Task: estimate the r2SCAN+U result for AgFe(CO₃)₂ (R3̄) (calculated at 300 K).
Answer: cubic forces at classical thermal displacements percent of harmonic 14, four phonon percent of heat carrying phonons scattering 15 and tunnelling percent of conductivity 7

Q: What does r2SCAN meta-GGA give for K₂Mg(SeO₃)₂ (R3̄m) (calculated at 300 K)?
A: The cubic forces at classical thermal displacements percent of harmonic is 17, the four phonon percent of heat carrying phonons scattering is 25 and the tunnelling percent of conductivity is 17.

Task: estimate the r2SCAN meta-GGA result for beta-MgMoO₄ (C2/m) (calculated at 300 K).
Answer: cubic forces at classical thermal displacements percent of harmonic 14

Q: What does r2SCAN+rVV10 give for Sc₄Te₅S (C2/m) (calculated at 300 K)?
A: The cubic forces at classical thermal displacements percent of harmonic is 20, the four phonon percent of heat carrying phonons scattering is 7 and the tunnelling percent of conductivity is 5.

Q: What does r2SCAN meta-GGA give for Y₂BiIrO₈ (Cmmm) (calculated at 300 K)?
A: The cubic forces at classical thermal displacements percent of harmonic is 15, the four phonon percent of heat carrying phonons scattering is 6 and the tunnelling percent of conductivity is 2.

Q: What does r2SCAN meta-GGA give for ZrFeRhAl (F-43m) (at 600 K)?
A: The cubic forces at classical thermal displacements percent of harmonic is 15, the four phonon percent of heat carrying phonons scattering is 8 and the tunnelling percent of conductivity is 1.

Q: What does r2SCAN+rVV10 give for BaYAgSe2S (Cmcm) (at 300 K)?
A: The cubic forces at classical thermal displacements percent of harmonic is 20, the four phonon percent of heat carrying phonons scattering is 9 and the tunnelling percent of conductivity is 5.

Q: What does r2SCAN+rVV10 give for Ba₂SrCaS₄ (P2/m) (calculated at 600 K)?
A: The cubic forces at classical thermal displacements percent of harmonic is 25, the four phonon percent of heat carrying phonons scattering is 11 and the tunnelling percent of conductivity is 7.

Task: estimate the r2SCAN+rVV10 result for SrCaMgSbAs (Cmc2₁) (calculated at 600 K).
Answer: cubic forces at classical thermal displacements percent of harmonic 26, four phonon percent of heat carrying phonons scattering 9 and tunnelling percent of conductivity 10

Task: estimate the r2SCAN meta-GGA result for MgPtTeO₆ (P3̄1c) (calculated at 600 K).
Answer: cubic forces at classical thermal displacements percent of harmonic 17, four phonon percent of heat carrying phonons scattering 8 and tunnelling percent of conductivity 6

Q: What does r2SCAN meta-GGA give for NaLi₂LaP₂ (P3̄m1) (calculated at 300 K)?
A: The cubic forces at classical thermal displacements percent of harmonic is 17, the four phonon percent of heat carrying phonons scattering is 7 and the tunnelling percent of conductivity is 5.

Task: estimate the r2SCAN meta-GGA result for Na₃Y(CO₃)₃ (Ama2) (calculated at 300 K).
Answer: cubic forces at classical thermal displacements percent of harmonic 14